Formula	Symmetry	Theory	Remark	Net moment per formula unit [μB]
Gd₃NSe₃	Pnma	r2SCAN	the magnetic order is undecided	7.0
CeRh₂Sn₂	P4/nmm	HSE06	other calculations of this phase find no net moment	1.00
Sc₃TiPt₄	Im-3m	PBEsol	-	0.00
RbCu₂VS₄	Ama2	r2SCAN	-	0.00
ZrVTe8	P422	r2SCAN	another spin order may be lower	1.18
Mg₂NiSn	F-43m	PBE	-	0.00
VPtSe₃Te	C2/m	SOGGA	another spin order may be lower	1.26
YHf₂Ru₃	P4/mmm	PBEsol	-	0.00
PuCo2	Fd-3m	r2SCAN	doubtful: the cell isn't fully relaxed	6.31
HfTiSe₃	P-1	r²SCAN+rVV10	-	0.00
RbNiO₂	C2/m	r²SCAN+rVV10	the magnetic order is undecided	1.0
YFe₃Si₂	P6/mmm	r2SCAN	-	0.00
LaPd₃O₆	C2/m	r2SCAN	-	0.00
Ir₄Si₃	R-3m	r2SCAN	-	0.00
Co₁₂Rh₃Pt	Im-3m	r2SCAN	-	27.00
K₂PdAs₂	Cmcm	HSE06	-	0.00